First-principles data

* monoclinic Ga2AlP3 (Cm): DFT-PBEsol unit cell volume 485.3 Å³, number of formula units Z 4, volume per atom 20.22 Å³
* tetragonal GaBSb2 (P-4m2): PET-OMAD-S (machine-learned potential) unit cell volume (Z = 1) 90.88 Å³
* Nb: DFT-r2SCAN unit cell volume 36.03 Å³, number of atoms in the cell 2
* monoclinic Ba2SeS2 (C2/m): DFT-PBEsol unit cell volume 298.7 Å³, number of atoms in the cell 10
* orthorhombic Cs2H4AsP (Imm2): DFT (LDA) unit cell volume 320.3 Å³, number of formula units Z 2
* tetragonal SnCuO2 (P4mm): PBE+D3(BJ) unit cell volume 62.22 Å³, number of formula units Z 1
* rhombohedral KAcTe2 (R-3m): r2SCAN+rVV10 unit cell volume (hexagonal axes) 490.0 Å³, number of formula units Z 3
* orthorhombic SnGe7 (Amm2): DFT-PBE unit cell volume 407.4 Å³, number of formula units Z 2
* monoclinic Ag2BiInS4 (P2/m): DFT-r2SCAN unit cell volume 168.9 Å³, number of formula units Z 1
* rhombohedral Fe7TiO12 (R3m): r2SCAN+U unit cell volume (hexagonal axes) 1303 Å³, number of formula units Z 6, volume per atom 10.86 Å³
* tetragonal CeTaSbO (P4/nmm): SevenNet-l3i5 (machine-learned potential) unit cell volume 161.0 Å³, number of atoms in the cell 8, volume per atom 20.13 Å³
* triclinic Ca4GdAu2 (P-1): PBE+U unit cell volume 441.3 Å³, number of atoms in the cell 14
* CIF3 (Cmc21): rev-vdW-DF2 (remark: doubtful: two programs disagree under rev-vdW-DF2) unit cell volume (20 atoms) 391.5 Å³
* SrCu2F6 (P-31m): PET-OMat-S (machine-learned potential) unit cell volume 130.4 Å³, number of atoms in the cell 9, volume per atom 14.49 Å³
* HfSiC2 (R3m): DFT-PBEsol unit cell volume (hexagonal axes, 12 atoms) 156.5 Å³, volume per atom 13.04 Å³
* triclinic GaSiP2ON5 (P1): DFT-r2SCAN unit cell volume (Z = 1) 118.2 Å³, volume per atom 11.82 Å³